Computed values

Formula	Space group	Method	Result
monoclinic Y2BiCu3O6	#12	DFT (PBEsol)	unit cell volume (24 atoms) 375.3 Å³; volume per atom 15.64 Å³
tetragonal Fe2Ni12GaGe	#139	PET-OMat-S (machine-learned potential)	conventional cell volume 358.2 Å³; number of atoms in the cell 32
Bi4TeSe5	R3m	GFN1-xTB (tight binding)	conventional cell volume (hexagonal axes, 30 atoms) 792.5 Å³; volume per atom 26.42 Å³
monoclinic Bi3SbPO4Cl	#8	MACE-MPA-0 (machine-learned potential)	unit-cell volume 401.7 Å³; number of formula units Z 2